r²SCAN+rVV10 with HSE06 band edges gives the YPt$_{2}$(100) (Fd$\bar{3}$m)/K$_{2}$O(111) (Fm$\bar{3}$m) interface (remark: this method failed a lab check: a barrier's change between two metals on one substrate) an n-type SBH of 0.46 eV and a p-type SBH of 2.76 eV.
HSE06 hybrid DFT gives MnRh2Al3 [P4/mmm] a magnetization M of 0.52 μ_B/atom.
r²SCAN+rVV10 gives monoclinic RbMgSbSe$_{3}$ [P2$_{1}$/m] an energy above the ground-state hull of 44 meV atom⁻¹, a cohesive energy per atom of 3.25 eV atom⁻¹, a crystallographic density D$_{x}$ of 4.09 g/cm3 and a formation energy E$_{f}$ calculated with spin–orbit coupling (SOC) of -0.988 eV atom⁻¹.
r²SCAN+rVV10 with HSE06 band edges gives Sn on As's site in BaGe2As2 [P42mc] an emission linewidth at room temperature for electron capture by the 0 charge state of 0.19 eV.
HSE06 hybrid DFT predicts that a complex of substitutional C on the Si site and an O interstitial (C$_{\mathrm{Si}}$–O$_{\mathrm{i}}$) in beta-silicon nitride (remark: C_Si–O_i(+2) can rearrange into a lower defect; C_Si–O_i can rearrange into a lower defect; the host may rearrange around C_Si–O_i(+2); another spin is within 0.1 eV) has a magnetic moment (q = +2) of 0 μ_B.
r2SCAN meta-GGA predicts that tetragonal Mg$_{3}$NiPd$_{2}$ [P4/mmm] has a unit-cell parameter a of 3.040 Å, a c-axis length of 9.757 Å, a crystallographic density D$_{x}$ of 6.342 g/cm3, a ⟨d$_{NN}$⟩ of 2.681 Å and an average distance d$_{avg}$ from Ni to the 12 nearest atoms of 2.771 Å.
r²SCAN+U gives tetragonal CsBa$_{2}$Cr$_{2}$F$_{11}$ [I4/mmm] an average second-order on-site IFC of Cs atoms of 27 N/m, an average second-order on-site IFC of Ba atoms of 95 N/m, an average second-order on-site IFC of Cr atoms of 481 N/m and an average second-order on-site IFC of F atoms of 116 N/m.
r²SCAN+rVV10 predicts that amorphous Ge23Ga17Se60 (remark: a learned potential made the glass) has an electronic dielectric constant of 7.39 and a static dielectric constant of 12.9.
r2SCAN meta-GGA predicts that monoclinic K$_{2}$Na$_{2}$Nd$_{4}$Nb$_{2}$O$_{13}$ [C2/c] has an energy separation between the two highest valence bands of 0.00 eV.
HSE06 hybrid DFT gives the (100) surface of layered perovskite Ca$_{3}$Ti$_{2}$O$_{7}$ (terminated by O over Ca, from the bulk band edges) a VBM depth below vacuum of 5.31 eV.
r2SCAN meta-GGA predicts that Fe3Rh2Pt [P4/mmm] has a 11 component of the elastic stiffness tensor in Voigt notation of 348 GPa, a 12 component of the elastic stiffness tensor in Voigt notation of 86.4 GPa, a 13 component of the elastic stiffness tensor in Voigt notation of 196 GPa, a 33 component of the elastic stiffness tensor in Voigt notation of 283 GPa, a 44 component of the elastic stiffness tensor in Voigt notation of 136 GPa and a 66 component of the elastic stiffness tensor in Voigt notation of 81.4 GPa.
r²SCAN with HSE06 band edges gives substitutional Sn on the As site (Sn$_{\mathrm{As}}$) in tetragonal MgAs$_{4}$ [P4$_{1}$2$_{1}$2] (8b site (0.07, 0.68, 0.8)) an emission linewidth at room temperature for electron capture by the 0 charge state of 0.23 eV.
r2SCAN meta-GGA gives cubic tungsten(VI) oxide [Im$\bar{3}$] a G-modulus of 89.5 GPa, a modulus of elasticity of 162 GPa, a ν of -0.10, a crystallographic density D$_{x}$ of 7.37 g/cm3, a bulk modulus of elasticity of 45.2 GPa and an A^U of 0.23. As measured, WO3 (P21/c) has a density of 7.16 g/cm³ (specific gravity) and a bulk modulus of 27 GPa.
r²SCAN+rVV10 gives monoclinic InSbS [C2/m] a bulk elastic modulus of 20 GPa.
r²SCAN+rVV10 gives the (111) surface of tetragonal In$_{2}$SnBi [P4mm] (remark: perhaps lowered by a distortion) an E$_{surf}$ of 0.44 J/m2.
r2SCAN meta-GGA gives tetragonal BaAu$_{6}$Si$_{2}$ [P4/mmm] a σ$_{abs}$/V for a small spherical nanoparticle in water at λ = 400–700 nm of 17 μm²/μm³ and a σ$_{abs}$/V for a small spherical nanoparticle in water at λ = 700–1350 nm of 5.0 μm²/μm³.